orthorhombic B2Ru (-0.5% (100) biaxial strain) was studied in PBEsol+DMFT, where its largest long-lived d-shell local moment in the paramagnetic state equals 0.000 μ_B, its instantaneous d-shell moment (maximum over sites) equals 1.502 μ_B and its quasiparticle mass enhancement equals 1.073.
Co5MnNi4 in Pmmm, No. 47 was studied in PBEsol+DMFT, where its largest long-lived d-shell local moment in the paramagnetic state equals 1.295 μ_B, its instantaneous d-shell moment (maximum over sites) equals 2.430 μ_B and its quasiparticle mass enhancement equals 2.318.
Within PBEsol+DMFT, CuNi2In in I-4m2 (on the lattice of PtNi2In) is found to have a largest long-lived d-shell local moment in the paramagnetic state of 0.188 μ_B, an instantaneous d-shell moment (maximum over sites) of 0.989 μ_B and a quasiparticle mass enhancement of 1.649.
Within PBEsol+DMFT, CrTi5 in P-62m, No. 189 is found to have a largest long-lived d-shell local moment in the paramagnetic state of 2.576 μ_B and an instantaneous d-shell moment (maximum over sites) of 3.170 μ_B.
Cu2MnPt in P4/mmm, No. 123 was studied in PBEsol+DMFT, where its largest long-lived d-shell local moment in the paramagnetic state equals 3.813 μ_B and its instantaneous d-shell moment (maximum over sites) equals 3.916 μ_B.
Within PBEsol+DMFT, Ni3Fe in P63/mmc is found to have a largest long-lived d-shell local moment in the paramagnetic state of 2.519 μ_B and an instantaneous d-shell moment (maximum over sites) of 2.750 μ_B.
Ti_V (site 3 of 3) in Ba2O9V3 in P21, No. 4 (1 out of 6) was studied in PBEsol+DMFT, where its largest long-lived d-shell local moment in the paramagnetic state equals 1.001 μ_B and its instantaneous d-shell moment (maximum over sites) equals 1.578 μ_B.
CCo3Mg in Pm-3m, No. 221 (fixed Co3ZnC cell) was studied in PBEsol+DMFT, where its largest long-lived d-shell local moment in the paramagnetic state equals 0.316 μ_B, its instantaneous d-shell moment (maximum over sites) equals 1.407 μ_B and its quasiparticle mass enhancement equals 1.841.